Simulation summary

Ca2FeSbO6 (space group No. 123) was studied in DFT (PBE), where its unit-cell volume equals 123.2 Å³ and its number of formula units Z equals 1.
Within HSE06 hybrid DFT, Zr2VIn (space group No. 123) is found to have a unit-cell volume of 80.73 Å³, a number of atoms in the cell of 4 and a volume per atom of 20.18 Å³.
Cu3In2AlO6 (space group No. 12) was studied in PBE+U+D3(BJ), where its unit-cell volume (24 atoms) equals 305.2 Å³.
Pb3Zn2Sn3S8 (space group No. 8) was studied in DFT (PBEsol), where its unit-cell volume equals 725.3 Å³, its number of atoms in the cell equals 32 and its volume per atom equals 22.66 Å³.
Y2SnO2S2 (space group No. 166) was studied in r2SCAN meta-GGA, where its unit-cell volume (hexagonal axes, 21 atoms) equals 392.7 Å³.
Within MACE-MPA-0 (machine-learned potential), LuAlO3 (space group No. 155) is found to have a unit-cell volume (hexagonal axes, Z = 6) of 333.7 Å³.
Within DFT-LDA, RbYAl8 (space group No. 12) is found to have a unit-cell volume (20 atoms) of 414.9 Å³.
Within SG4, Cs2HfCl6 (space group No. 225) is found to have a unit-cell volume of 1159 Å³, a number of formula units Z of 4 and a volume per atom of 32.20 Å³.
BaMg2Cd2Te5 (space group No. 115) was studied in r2SCAN meta-GGA, where its unit-cell volume (Z = 1) equals 351.5 Å³ and its volume per atom equals 35.15 Å³.
Sc6TeSe2 (space group No. 14) was studied in r2SCAN meta-GGA, where its unit-cell volume (18 atoms) equals 413.1 Å³.
HfSeS (space group No. 11) was studied in r2SCAN+rVV10, where its unit-cell volume (Z = 2) equals 143.8 Å³ and its volume per atom equals 23.97 Å³.
Within HSE06 hybrid DFT, MgCd7O8 (space group No. 187) is found to have a unit-cell volume (16 atoms) of 237.3 Å³.
Ga3GeSbAs2 (space group No. 44) was studied in r2SCAN+rVV10, where its unit-cell volume (28 atoms) equals 676.8 Å³.
LaPt2B (space group No. 180) was studied in DFT (PBE), where its unit-cell volume (Z = 3) equals 215.3 Å³.
TaAl8 (space group No. 139) was studied in DFT (PBEsol), where its unit-cell volume equals 290.2 Å³, its number of atoms in the cell equals 18 and its volume per atom equals 16.12 Å³.
Within DFT (PBEsol), Ag2BrCl (space group No. 123) is found to have a unit-cell volume of 86.23 Å³ and a number of formula units Z of 1.
Within r2SCAN meta-GGA, HfB (space group No. 63) is found to have a unit-cell volume of 103.3 Å³, a number of atoms in the cell of 8 and a volume per atom of 12.91 Å³.
NH4Li2Be2F7 (space group No. 62) was studied in r2SCAN+rVV10, where its unit-cell volume equals 567.7 Å³, its number of atoms in the cell equals 64 and its volume per atom equals 8.870 Å³.
MgO (space group No. 225) was studied in DFT (PBE), where its unit-cell volume (Z = 4) equals 77.31 Å³ and its volume per atom equals 9.664 Å³.
Y4GaTe3 (space group No. 65) was studied in r2SCAN meta-GGA, where its unit-cell volume equals 461.4 Å³ and its number of atoms in the cell equals 16.
zinc-blende AlP (space group No. 216) was studied in DFT (PBEsol), where its unit-cell volume (Z = 4) equals 163.7 Å³.
Na3B3C20 (space group No. 223) was studied in r2SCAN meta-GGA, where its unit-cell volume (52 atoms) equals 337.5 Å³.
Within DFT (PBEsol), NaV2O4 (space group No. 227) is found to have a unit-cell volume (Z = 8) of 616.7 Å³.
Ti3RuAl2N2 (space group No. 156) was studied in r2SCAN meta-GGA, where its unit-cell volume equals 104.7 Å³ and its number of atoms in the cell equals 8.